Calculated properties

crystal; symmetry; system; method; remark; result
oxovanadium(IV) hydroxide; C2/c, #15; -; r²SCAN+U+rVV10; -; "√⟨u_a²⟩ of H at 298 K 0.141 angstrom; root-mean-square displacement of hydrogen atoms along b at 298 K 0.129 angstrom; root mean square atomic displacement (H, ∥ c, 298 K) 0.145 angstrom"
ordered Mg0.5Cd0.5GeP2; I-4, #82; keeping the MgCdSi2P4 lattice; BEEF-vdW; -; calculated smallest direct gap 1.592 eV
Ca24Ru5ReO36; P-3, #147; -; r²SCAN; -; compression modulus 119 GPa
RbLiPbS2; C2/m, #12; -; HSE06; -; calculated band gap 2.51 eV
glassy Hf0.65Ti0.19La0.16O1.92; -; -; r²SCAN+rVV10; a learned potential made the glass; "average BEC of Hf 5.02 e; average BEC of La 4.36 e; average BEC of O -2.53 e; average BEC of Ti 4.76 e"
LaRuC2; Amm2, #38; -; PBEsol; -; calculated band gap 0.00 eV
Sr4AlTaO8; Cmmm, #65; -; r²SCAN; -; "√⟨u_a²⟩ of Ta at 298 K 0.050 angstrom; root-mean-square displacement of tantalum atoms along b at 298 K 0.058 angstrom; root mean square atomic displacement (Ta, ∥ c, 298 K) 0.050 angstrom; √⟨u_a²⟩ of O at 298 K 0.085 angstrom; root-mean-square displacement of oxygen atoms along b at 298 K 0.078 angstrom; root mean square atomic displacement (O, ∥ c, 298 K) 0.084 angstrom"
lutetium dititanate; P21, #4; -; r²SCAN; -; electron band mass 5.50 m_e